Computed values

compound & symmetry & case & functional & remark & result \\
\hline
NiPd(BO3)2 & R-3 & - & r2SCAN+U & - & largest spin moment within a sphere 1.71 μB \\
LaKSiSe$_{2}$S$_{2}$ & P2$_{1}$, #4 & - & r2SCAN & - & formation energy -1.61 eV/atom \\
delafossite copper(I) ferrite(01-12) surface & - & - & r2SCAN+U & - & surface energy 0.76 J/m2 \\
Zr$_{3}$Ca$_{2}$O$_{8}$ & C2/m, #12 & lanthanum incorporated on the calcium sublattice (La$_\text{Ca}$), at the chemical potential limit most favorable to the defect & r2SCAN with HSE06 band edges & further charges may be stable & formation energy with Fermi level at valence band top (charge +1) -4.57 eV \\
ordered RbHg$_{0.5}$Zn$_{0.5}$F$_{3}$ & Fm-3m, #225 & - & r2SCAN & - & mean Bader basin volume (Rb) 24.2 Å³; mean Bader basin volume (Hg) 17.3 Å³; mean Bader basin volume (Zn) 8.3 Å³; mean Bader basin volume (F) 14.4 Å³ \\
InAl6N7 & R3m & - & r2SCAN & - & lowest optical phonon at the zone centre (negative if imaginary) 69.13 cm⁻¹; mean electronic relative permittivity 4.655; long-wavelength refractive index (mean over directions) 2.158 \\
NbCe$_{3}$O$_{7}$ & Cmcm, #63 & - & r2SCAN+U & - & electron density of states mass 4.3 m_e; effective density of conduction states at 300 K 2.2e+20 per cm³; distance to the next conduction band of its spin 0.00 eV; hole density of states mass 33 m_e; effective density of valence states at 300 K 4.8e+21 per cm³; distance to the next valence band of its spin 0.00 eV \\
Zr$_{2}$Sc$_{7}$ & P-31m, #162 & - & r2SCAN & - & plasma frequency 2.02 eV; rms Fermi velocity 1.81 ×10⁵ m/s; resistivity times mean free path 23.5 ×10⁻¹⁶ Ω m²; lowest plasma frequency 1.78 eV; highest plasma frequency 2.13 eV; resistivity times mean free path along best axis 21.7 ×10⁻¹⁶ Ω m² \\
V$_{2}$O$_{3}$F$_{3}$ & P1, #1 & - & r2SCAN+U & - & energy above hull 13 meV/atom; density 3.46 g/cm³ \\
AuAg$_{2}$Pd$_{6}$Mg$_{3}$ & C2/m, #12 & - & PBEsol & - & longitudinal speed of sound in a polycrystal 4.505 km/s; transverse speed of sound in a polycrystal 2.221 km/s; elastic Debye temperature 297.8 K \\
Sn$_{2}$TaZrSe$_{8}$ & P2/m, #10 & two-dimensional crystal, 2-layer stack & r2SCAN+D3(BJ) & doubtful: the cells may differ in a second way, such as a distortion that only some of them made, so their differences needn't come from the stated change & cleavage energy 0.32 J/m2 \\
NpTl$_{2}$I$_{4}$Br$_{2}$ & C2/m, #12 & - & r2SCAN+U & - & volume 41.7 Å³/atom \\
ZrCo2P2 & P-3m1 & +3% uniaxial strain along [11-20] & MACE-MPA-0 (machine-learned potential) & - & energy relative to the unstrained cell 6.200 meV/atom; uniaxial stress, positive in tension 4.894 GPa \\
Mn4NiBi4 & P4/mcc & - & r2SCAN & - & density 7.46 g/cm³; energy above competing phases 93 meV/atom; cohesive energy 2.97 eV/atom; states at Fermi level 0.43 per eV per atom \\
C$_{16}$H$_{28}$N$_{2}$NiO$_{8}$ & P-1, #2 & - & r2SCAN+rVV10 & - & other spins edge below the valence band top 0.84 eV; other spins edge above the conduction band bottom 2.52 eV \\
iron tetrapolyvanadate & P2$_{1}$/c, #14 & - & HSE06 & - & calculated band gap 3.59 eV \\
Ac2NbVO6 & R-3 & - & r2SCAN+U & - & hole mass (in the ab plane) 8.0 m_e; hole mass (along c) 1.2 m_e \\
NbCu$_{3}$SeTe$_{3}$ & R3m, #160 & - & PBEsol & - & lowest optical phonon at the zone centre (negative if imaginary) 63.24 cm⁻¹; mean electronic relative permittivity 10.06; long-wavelength refractive index (mean over directions) 3.172 \\
Zn$_{2}$Ti$_{3}$O & P4$_{1}$32, #213 & - & r2SCAN & - & states at the Fermi level 0.65 per eV per atom \\
Co8O2(TeO6)(AsO4)2 & P21/c & - & r2SCAN+U & - & electron mass (at 3° from c) 0.49 m_e; electron mass (along b) 0.55 m_e; electron mass (at 3° from the normal to the bc plane) 0.70 m_e \\
Sr$_{3}$Ba$_{2}$As$_{4}$ & P2$_{1}$/c, #14 & - & r2SCAN+rVV10 & - & bulk modulus 41 GPa \\
aluminium(II) oxide & Imm2, #44 & - & vdW-DF2 & - & hole mass (harmonic mean over directions) 1.425 m_e \\
C2H9CoNO7P2 & No. 2 & - & r2SCAN+U+rVV10 shifted to the HSE06 gap & - & refractive index at 589 nm (at 43° from c) 1.64; refractive index at 589 nm (at 25° from b) 1.66; refractive index at 589 nm (at 12° from a) 1.67 \\
Fm-3m Co(100) on P43212 ZnP2(001) & - & - & r2SCAN+rVV10 & this method failed a lab check: work of separation & work of separation 2.15 J/m² \\
Cd$_{2}$Cu$_{2}$Ba$_{2}$S$_{5}$ & C2/m, #12 & nitrogen incorporated on the sulfur sublattice (N$_\text{S}$), 4i site at (0.13, 0, 0.44), under the growth conditions most favorable for the defect & r2SCAN with HSE06 band edges & - & formation energy with Fermi level at valence band top (charge +1) 3.35 eV; formation energy with Fermi level at valence band top (charge 0) 3.66 eV; formation energy with Fermi level at valence band top (charge -1) 4.36 eV \\
TaLu$_{3}$O$_{7}$ & P-1, #2 & hole carriers & HSE06 + spin-orbit coupling & - & Seebeck coefficient at 300 K (doping 1e+18 per cm³) 637 μV/K; Seebeck coefficient at 300 K (doping 1e+19 per cm³) 440 μV/K; Seebeck coefficient at 300 K (doping 1e+20 per cm³) 252 μV/K; Seebeck coefficient at 300 K (doping 1e+21 per cm³) 97 μV/K \\
V$_{2}$Ti$_{2}$C$_{3}$ & R3m, #160 & - & PBEsol & - & volume 10.4 Å³/atom \\
In(SeO3)Cl & Pbca & - & r2SCAN+rVV10 & - & electron mass (along c) 0.82 m_e; electron mass (along a) 1.5 m_e; electron mass (along b) 3.3 m_e \\
K2MnF5·H2O & P21/m & - & r2SCAN+U & - & vibrational free energy (50 K) 95 meV/atom; vibrational free energy (100 K) 92 meV/atom; vibrational free energy (200 K) 78 meV/atom; vibrational free energy (298 K) 56 meV/atom; vibrational free energy (600 K) -47 meV/atom; vibrational free energy (1000 K) -236 meV/atom \\
TiMgSc$_{2}$ & P4/mmm, #123 & - & r2SCAN & - & formation energy -0.01 eV/atom \\
CaGeS$_{2}$ & Pmn2$_{1}$, #31 & - & r2SCAN & - & field gradient Vzz (Ca) 1.18 ×10²¹ V/m²; field gradient's asymmetry (Ca) 0.60; quadrupole coupling size (Ca) 1.17 MHz; highest NQR line (Ca) 0.240 MHz; field gradient Vzz (Ge) 6.44 ×10²¹ V/m²; field gradient's asymmetry (Ge) 0.36 \\
ordered Sr$_{0.5}$Ca$_{1.5}$Ge & Pmc2$_{1}$, #26 & - & r2SCAN & - & rms displacement along one axis at 0 K (Sr) 0.047 Å; rms displacement along one axis at 0 K (Ca) 0.057 Å; rms displacement along one axis at 0 K (Ge) 0.047 Å \\